Computed values

Zr2CN in #166 by r²SCAN => net magnetic moment 0.00 μB per formula unit